{"formula": "C4H10I3NZr", "sg": "P-1, no. 2", "xc": "r2SCAN+rVV10", "number of electrons in occupied 2p states per N atom": 3.7, "occupied N 2p band center relative to the valence band maximum [eV]": -3.81, "number of electrons in occupied 1s states per H atom": 0.7, "occupied H 1s band center relative to the valence band maximum [eV]": -5.11, "number of electrons in occupied 4d states per Zr atom": 2.4, "occupied Zr 4d band center relative to the valence band maximum [eV]": -2.47}
{"formula": "LaZn2Si2 (lanthanum zinc silicide)", "sg": "P4/mmm, no. 123", "xc": "r2SCAN", "number of electrons in occupied 5d states per La atom": 2.6, "centre of gravity of the occupied La 5d states with respect to the Fermi energy [eV]": -2.98, "number of electrons in occupied 4f states per La atom": 0.2, "centre of gravity of the occupied La 4f states with respect to the Fermi energy [eV]": -1.70, "number of electrons in occupied 3d states per Zn atom": 9.9, "centre of gravity of the occupied Zn 3d states with respect to the Fermi energy [eV]": -8.00}
{"formula": "Nb2CrRh9 intermetallic", "sg": "P4/mmm, no. 123", "xc": "r2SCAN", "number of electrons in occupied 4d states per Nb atom": 4.0, "centre of gravity of the occupied Nb 4d states with respect to the Fermi energy [eV]": -3.26, "number of electrons in occupied 3d states per Cr atom": 4.9, "centre of gravity of the occupied Cr 3d states with respect to the Fermi energy [eV]": -2.18, "number of electrons in occupied 4d states per Rh atom": 8.2, "centre of gravity of the occupied Rh 4d states with respect to the Fermi energy [eV]": -3.03}
{"formula": "C7H15BF3N3O3S", "sg": "P-1", "xc": "r2SCAN+rVV10", "number of electrons in occupied 2p states per C atom": 2.7, "occupied C 2p band center relative to the valence band maximum [eV]": -5.06, "number of electrons in occupied 1s states per H atom": 0.7, "occupied H 1s band center relative to the valence band maximum [eV]": -4.37, "number of electrons in occupied 2p states per B atom": 2.5, "occupied B 2p band center relative to the valence band maximum [eV]": -0.91}
{"formula": "Ni5Cu7", "sg": "Cmmm", "xc": "r2SCAN", "number of electrons in occupied 3d states per Ni atom": 8.9, "centre of gravity of the occupied Ni 3d states with respect to the Fermi energy [eV]": -1.79, "number of electrons in occupied 3d states per Cu atom": 9.8, "centre of gravity of the occupied Cu 3d states with respect to the Fermi energy [eV]": -3.04}
{"formula": "Ti9Ta4Al11 intermetallic", "sg": "Cmmm, no. 65", "xc": "r2SCAN", "number of electrons in occupied 3d states per Ti atom": 3.0, "centre of gravity of the occupied Ti 3d states with respect to the Fermi energy [eV]": -1.51, "number of electrons in occupied 5d states per Ta atom": 4.2, "centre of gravity of the occupied Ta 5d states with respect to the Fermi energy [eV]": -2.18, "number of electrons in occupied 3p states per Al atom": 2.4, "centre of gravity of the occupied Al 3p states with respect to the Fermi energy [eV]": -3.21}
{"formula": "BaLaZnRuO6", "sg": "I-4", "xc": "r2SCAN", "number of electrons in occupied 3d states per Zn atom": 9.9, "occupied Zn 3d band center relative to the valence band maximum [eV]": -5.03, "number of electrons in occupied 4d states per Ru atom": 5.6, "occupied Ru 4d band center relative to the valence band maximum [eV]": -4.06, "number of electrons in occupied 2p states per O atom": 5.0, "occupied O 2p band center relative to the valence band maximum [eV]": -2.71}
{"formula": "BaMoO4 (barium molybdate)", "sg": "Pnma, no. 62", "xc": "r2SCAN", "number of electrons in occupied 5p states per Ba atom": 6.0, "occupied Ba 5p band center relative to the valence band maximum [eV]": -9.79, "number of electrons in occupied 4d states per Mo atom": 3.5, "occupied Mo 4d band center relative to the valence band maximum [eV]": -3.19, "number of electrons in occupied 2p states per O atom": 4.9, "occupied O 2p band center relative to the valence band maximum [eV]": -1.50}